DFT results

compound; space group; theory; result
mercury dibromide; Cmc21, #36; r2SCAN+rVV10; "n-type DOS effective mass 0.39 m0; effective conduction band density of states (300 K) 6.1e+18 cm⁻³; energy distance from the lowest conduction band to the next 0.98 eV; hole mass 1.9 m0; hole density-of-states effective mass 6.0 m0; valence band effective density of states N_v at 300 K 3.7e+20 cm⁻³"
sodium plutonium bromide Na2PuBr6; Pnnm, #58; r2SCAN+rVV10; "n-type DOS effective mass 13 m0; effective conduction band density of states (300 K) 1.1e+21 cm⁻³; energy separation to the next conduction band of the same spin 0.00 eV; E_CBM(opposite spin) − E_CBM 1.14 eV; hole mass 4.0 m0; hole density-of-states effective mass 3.1 m0"
calcium rhenium oxide CaReO3; Imm2, #44; r²SCAN; "n-type DOS effective mass 4.2 m0; effective conduction band density of states (300 K) 2.2e+20 cm⁻³; energy distance from the lowest conduction band to the next 0.50 eV; hole mass 2.4 m0; hole density-of-states effective mass 5.1 m0; valence band effective density of states N_v at 300 K 2.9e+20 cm⁻³"
RbAg2VO4; I-42m; r²SCAN; "n-type DOS effective mass 1.1 m0; effective conduction band density of states (300 K) 2.7e+19 cm⁻³; energy distance from the lowest conduction band to the next 0.78 eV; hole mass 1.3 m0; hole density-of-states effective mass 1.4 m0; valence band effective density of states N_v at 300 K 4.1e+19 cm⁻³"